* SrMgHgF6 (space group P-31c, No. 163): r²SCAN conventional cell volume (Z = 2) 277.7 Å³
* Mg2ReN3 (space group C2/m, No. 12): r²SCAN conventional cell volume (Z = 4) 237.8 Å³, volume per atom 9.910 Å³
* NbAu (space group Pnma, No. 62): PET-OMat-S (machine-learned potential) conventional cell volume 288.3 Å³, number of formula units Z 8, volume per atom 18.02 Å³
* RbCeHgO3 (space group Amm2, No. 38): r²SCAN conventional cell volume 2727 Å³, number of formula units Z 24